Calculated properties

According to r2SCAN meta-GGA, SrMg3In2 [C2/m] has a width of the hyperbolic region of 0.00 eV and a mean ε2 over 800–2500 nm (interband only, no Drude term) of 33. According to r2SCAN meta-GGA, tetragonal GaIn₂Hf₉ [P4/mmm] has a width of the hyperbolic region of 0.00 eV and a mean ε2 over 800–2500 nm (interband only, no Drude term) of 49. At the r2SCAN meta-GGA level, La2RhGa7 [P-4m2] shows a width of the hyperbolic region of 0.00 eV and a mean ε2 over 800–2500 nm (interband only, no Drude term) of 42. At the r2SCAN meta-GGA level, trigonal Nb₁₀Ge₆C [P-31m] shows a width of the hyperbolic region of 0.00 eV and a mean ε2 over 800–2500 nm (interband only, no Drude term) of 44. At the r2SCAN meta-GGA level, monoclinic Ga₃Pd₂Mg₄ [C2/m] shows a width of the hyperbolic region of 0.00 eV and a mean ε2 over 800–2500 nm (interband only, no Drude term) of 47. According to r2SCAN meta-GGA, orthorhombic Pt₂RuY₅ [Pbam] has a width of the hyperbolic region of 0.00 eV and a mean ε2 over 800–2500 nm (interband only, no Drude term) of 38. According to r2SCAN meta-GGA, orthorhombic InAg₂Ac₂ [Cmmm] has a width of the hyperbolic region of 0.00 eV and a mean ε2 over 800–2500 nm (interband only, no Drude term) of 41. According to r2SCAN meta-GGA, rhombohedral Ga₂Ag₄MgCa [R-3m] has a width of the hyperbolic region of 0.00 eV and a mean ε2 over 800–2500 nm (interband only, no Drude term) of 30. At the r2SCAN meta-GGA level, TiNi6Al5 [Immm] shows a width of the hyperbolic region of 0.00 eV and a mean ε2 over 800–2500 nm (interband only, no Drude term) of 34. According to r2SCAN meta-GGA, hexagonal Ru (ruthenium metal) [P6₃/mmc] has a width of the hyperbolic region of 0.00 eV and a mean ε2 over 800–2500 nm (interband only, no Drude term) of 68. According to r2SCAN meta-GGA, monoclinic SnIn₃Ir₂Sr₂ [Cm] has a width of the hyperbolic region of 0.00 eV and a mean ε2 over 800–2500 nm (interband only, no Drude term) of 29. At the r2SCAN meta-GGA level, trigonal Cu₂PtHf₃ [P-3m1] shows a width of the hyperbolic region of 0.00 eV and a mean ε2 over 800–2500 nm (interband only, no Drude term) of 43. At the r2SCAN meta-GGA level, Ba2Sr2Au [P4/mmm] shows a width of the hyperbolic region of 0.00 eV and a mean ε2 over 800–2500 nm (interband only, no Drude term) of 26. At the r2SCAN meta-GGA level, monoclinic Zn₂Pd [C2/c] shows a width of the hyperbolic region of 0.00 eV and a mean ε2 over 800–2500 nm (interband only, no Drude term) of 23. According to r2SCAN meta-GGA, monoclinic Ga₄InPt [P2₁/m] has a width of the hyperbolic region of 0.00 eV and a mean ε2 over 800–2500 nm (interband only, no Drude term) of 70. At the r2SCAN meta-GGA level, ScNi4Ga2Al [R-3m] shows a width of the hyperbolic region of 0.00 eV and a mean ε2 over 800–2500 nm (interband only, no Drude term) of 17. According to r2SCAN meta-GGA, Pd6InSb2 [P-62m] has a width of the hyperbolic region of 0.00 eV and a mean ε2 over 800–2500 nm (interband only, no Drude term) of 46. At the r2SCAN meta-GGA level, Eu [Cmme] shows a width of the hyperbolic region of 0.00 eV and a mean ε2 over 800–2500 nm (interband only, no Drude term) of 27. According to r2SCAN meta-GGA, YScCu2 [Amm2] has a width of the hyperbolic region of 0.00 eV and a mean ε2 over 800–2500 nm (interband only, no Drude term) of 41. According to r2SCAN meta-GGA, monoclinic Ga₂La₈Sb [C2/m] has a width of the hyperbolic region of 0.00 eV and a mean ε2 over 800–2500 nm (interband only, no Drude term) of 49. At the r2SCAN+rVV10 level, orthorhombic BiSnIn₂ [Pmmn] shows a width of the hyperbolic region of 0.00 eV and a mean ε2 over 800–2500 nm (interband only, no Drude term) of 69. According to r2SCAN meta-GGA, orthorhombic Ir₅WZr₆ [Immm] has a width of the hyperbolic region of 0.00 eV and a mean ε2 over 800–2500 nm (interband only, no Drude term) of 41. At the r2SCAN meta-GGA level, hexagonal Mn₃Nb₂Si [P6₃/mmc] shows a width of the hyperbolic region of 0.00 eV and a mean ε2 over 800–2500 nm (interband only, no Drude term) of 58. At the r2SCAN meta-GGA level, trigonal Al₆GaAg₃ [P-3m1] shows a width of the hyperbolic region of 0.00 eV and a mean ε2 over 800–2500 nm (interband only, no Drude term) of 86.